Q: What does PBEsol+DMFT give for TaCo4Cu (F-43m)?
A: The Sommerfeld coefficient is 38.022 mJ/(mol K²).

Task: estimate the r2SCAN result for La3Ir7Ge2 (R-3m).
Answer: energy above the ground-state hull 44 meV per atom, cohesive energy 6.52 eV per atom, total DOS at the Fermi energy 0.67 per eV per atom, band-structure Sommerfeld coefficient γ_band 19.0 mJ/(mol K²), density 14.34 g/cc and formation energy with SOC -0.723 eV per atom

Task: estimate the r2SCAN result for tetragonal CaY4Rh5 (P4/mmm, no. 123).
Answer: energy above the ground-state hull 3 meV per atom, cohesive energy 5.36 eV per atom, total DOS at the Fermi energy 0.38 per eV per atom, band-structure Sommerfeld coefficient γ_band 8.9 mJ/(mol K²) and density 7.59 g/cc

Task: estimate the PBEsol+DMFT result for hexagonal TaNbIr6 (P-6m2, no. 187).
Answer: Sommerfeld coefficient 6.520 mJ/(mol K²)

Task: estimate the PBEsol+DMFT result for corundum-type V2O3 (R-3c).
Answer: Sommerfeld coefficient 77.65 mJ/(mol K²)

Q: What does r2SCAN give for orthorhombic Fe2NiB2 (Cmmm, no. 65)?
A: The energy above the ground-state hull is 106 meV per atom, the cohesive energy is 5.43 eV per atom, the total DOS at the Fermi energy is 0.57 per eV per atom, the band-structure Sommerfeld coefficient γ_band is 6.65 mJ/(mol K²) and the density is 7.31 g/cc.

Task: estimate the PET-MAD, harmonic, on a structure that the potential relaxed and DFT didn't result for monoclinic SnTaO4 (C2/c, no. 15).
Answer: upper edge divided by lower edge of the lowest-frequency gap in the phonon spectrum computed with a machine-learning force field (1 without a gap) 1.04, zero-point vibrational energy (ZPVE) from a machine-learning interatomic potential 64.3 meV per atom and MLIP vibrational entropy S_vib at 298 K 126.0 J/(mol K)

Task: estimate the r2SCAN+rVV10 result for tetragonal CuZnTe2 (I-42d, no. 122).
Answer: energy above the ground-state hull 51 meV per atom, cohesive energy 2.96 eV per atom, total DOS at the Fermi energy 0.63 per eV per atom, band-structure Sommerfeld coefficient γ_band 5.96 mJ/(mol K²), density 6.09 g/cc and formation energy with SOC -0.250 eV per atom

Task: estimate the PBEsol+DMFT result for Hf3VC4 (I4/mmm) (on the lattice of Hf3TaC4).
Answer: Sommerfeld coefficient 8.800 mJ/(mol K²)

Q: What does PBEsol+DMFT give for tetragonal NiCoSi (P4/nmm, no. 129) (with the lattice vectors of RuCoSi)?
A: The Sommerfeld coefficient is 12.669 mJ/(mol K²).

Q: What does r2SCAN, harmonic, at constant volume give for tetragonal Zr2TaSi2 (P4/mbm, no. 127)?
A: The C_V(298 K) from r2SCAN harmonic phonons is 110.5 J/(mol K).

Q: What does r2SCAN give for monoclinic La2Pd3Ga9 (C2/c, no. 15)?
A: The energy above the ground-state hull is 52 meV per atom, the cohesive energy is 3.92 eV per atom, the total DOS at the Fermi energy is 0.36 per eV per atom, the band-structure Sommerfeld coefficient γ_band is 11.9 mJ/(mol K²) and the density is 8.01 g/cc.

Task: estimate the r2SCAN result for orthorhombic Sr2YCu2GaO7 (Ima2, no. 46).
Answer: heat capacity at 50 K and constant volume 48 J/(mol K), heat capacity at 100 K and constant volume 129 J/(mol K), heat capacity at 200 K and constant volume 224 J/(mol K), heat capacity at 298 K and constant volume 266 J/(mol K), heat capacity at 600 K and constant volume 307 J/(mol K) and heat capacity at 1000 K and constant volume 317 J/(mol K)

Q: What does r2SCAN give for trigonal CaRuF6 (P312, no. 149)?
A: The heat capacity at 50 K and constant volume is 39.2 J/(mol K), the heat capacity at 100 K and constant volume is 86.4 J/(mol K), the heat capacity at 200 K and constant volume is 142.4 J/(mol K), the heat capacity at 298 K and constant volume is 166.4 J/(mol K), the heat capacity at 600 K and constant volume is 189.6 J/(mol K) and the heat capacity at 1000 K and constant volume is 196.0 J/(mol K).

Q: What does r2SCAN give for Co6RhPt (P4/mmm)?
A: The energy above the ground-state hull is 25 meV per atom, the cohesive energy is 4.98 eV per atom, the total DOS at the Fermi energy is 0.65 per eV per atom, the band-structure Sommerfeld coefficient γ_band is 12.16 mJ/(mol K²), the density is 11.21 g/cc and the formation energy with SOC is -0.039 eV per atom.

Task: estimate the r2SCAN result for tetragonal NbNiRuGa (I-4m2, no. 119).
Answer: energy above the ground-state hull 97 meV per atom, cohesive energy 5.45 eV per atom, total DOS at the Fermi energy 0.19 per eV per atom, band-structure Sommerfeld coefficient γ_band 1.76 mJ/(mol K²) and density 9.61 g/cc

Task: estimate the r2SCAN result for orthorhombic calcium pyroselenite (CaSe2O5) (Pbcn, no. 60).
Answer: S_vib(50 K) 23.2 J/(mol K), S_vib(100 K) 64.0 J/(mol K), S_vib(200 K) 135.2 J/(mol K), S_vib(298 K) 192.0 J/(mol K), S_vib(600 K) 311.2 J/(mol K) and S_vib(1000 K) 408.0 J/(mol K)

Task: estimate the r2SCAN+rVV10 result for tetragonal SrLa2SbN (P4/mmm, no. 123).
Answer: energy above the ground-state hull 104 meV per atom, cohesive energy 4.79 eV per atom, total DOS at the Fermi energy 0.62 per eV per atom, band-structure Sommerfeld coefficient γ_band 7.30 mJ/(mol K²), density 6.33 g/cc and formation energy with SOC -1.195 eV per atom

Task: estimate the PBEsol+DMFT result for hexagonal close-packed elemental ruthenium (Ru).
Answer: Sommerfeld coefficient 2.217 mJ/(mol K²)
When it is measured, the Sommerfeld coefficient is 2.8 mJ/(mol K²) (A3).

Q: What does PET-OMAD-S (machine-learned potential) give for cubic NbVW2 (Fm-3m, no. 225)?
A: The wavenumber of the lowest-lying optical phonon at the Brillouin zone centre (negative if imaginary) is 138.9 cm-1, the mean linear thermal expansivity at 300 K is 5.917 ppm/°C, the Grüneisen parameter at 300 K is 1.589, the constant-pressure heat capacity at 300 K is 94.08 J/(mol K) and the S(298.15 K) is 126.24 J/(mol K).

Q: What does r2SCAN give for monoclinic SrAg7F12 (Cm, no. 8)?
A: The energy above the ground-state hull is 45 meV per atom, the cohesive energy is 3.28 eV per atom, the total DOS at the Fermi energy is 0.09 per eV per atom, the band-structure Sommerfeld coefficient γ_band is 4.4 mJ/(mol K²) and the density is 5.90 g/cc.

Task: estimate the PBEsol+DMFT result for Pd4Se (P-421c).
Answer: Sommerfeld coefficient 5.855 mJ/(mol K²)

Task: estimate the r2SCAN result for rhombohedral Sc8CP3S4 (R-3m, no. 166).
Answer: energy above the ground-state hull 28 meV per atom, cohesive energy 5.71 eV per atom, total DOS at the Fermi energy 0.33 per eV per atom, band-structure Sommerfeld coefficient γ_band 12.3 mJ/(mol K²) and density 3.50 g/cc

Task: estimate the r2SCAN+U+rVV10 result for NaTlMn2I8 (P-3).
Answer: energy above the ground-state hull 173 meV per atom, total DOS at the Fermi energy 0.44 per eV per atom, band-structure Sommerfeld coefficient γ_band 12.5 mJ/(mol K²), density 4.76 g/cc and formation energy with SOC -0.609 eV per atom

Q: What does PBEsol+DMFT at 600 K with a fixed double counting give for YFe3Al9 (C2/m)?
A: The percentage of magnetic-ion-derived states at the poorer edge of the DMFT gap E_g, reported as 0 if E_g is zero or set by a wide band is 0.00 % and the electronic heat capacity coefficient by DMFT is 84.1 mJ/(mol K²).

Q: What does r2SCAN give for tetragonal ScTiFe2 (P4/mmm, no. 123)?
A: The energy above the ground-state hull is 138 meV per atom, the cohesive energy is 4.56 eV per atom, the total DOS at the Fermi energy is 0.98 per eV per atom, the band-structure Sommerfeld coefficient γ_band is 9.24 mJ/(mol K²) and the density is 5.52 g/cc.

Q: What does r2SCAN give for orthorhombic Mg2FeB6 (Pbam, no. 55)?
A: The energy above the ground-state hull is 1 meV per atom, the cohesive energy is 5.23 eV per atom, the total DOS at the Fermi energy is 0.20 per eV per atom, the band-structure Sommerfeld coefficient γ_band is 4.14 mJ/(mol K²) and the density is 3.57 g/cc.

Task: estimate the r2SCAN result for Hf4C3O (Cmmm).
Answer: energy above the ground-state hull 27 meV per atom, cohesive energy 7.93 eV per atom, total DOS at the Fermi energy 0.20 per eV per atom, band-structure Sommerfeld coefficient γ_band 3.76 mJ/(mol K²), density 12.92 g/cc and formation energy with SOC -1.539 eV per atom

Q: What does PBEsol+DMFT give for tetragonal chromium(III) phosphide (CrP) (I41md, no. 109)?
A: The Sommerfeld coefficient is 6.452 mJ/(mol K²).

Task: estimate the PET-OMat, by thermodynamic integration result for tetragonal NdTb3Zn2 (P4/mmm, no. 123).
Answer: m.p. (universal ML force field) 794 K, heat of fusion by a universal potential 63.6 kJ/mol and volume change on melting (universal potential) 2.9 %

Task: estimate the r2SCAN result for hexagonal La3Co3Ag (P63/m, no. 176).
Answer: energy above the ground-state hull 125 meV per atom, cohesive energy 4.11 eV per atom, total DOS at the Fermi energy 0.85 per eV per atom, band-structure Sommerfeld coefficient γ_band 14.07 mJ/(mol K²) and density 7.03 g/cc

Task: estimate the PBEsol+DMFT result for Heusler ScCo2Sn.
Answer: Sommerfeld coefficient 37.496 mJ/(mol K²)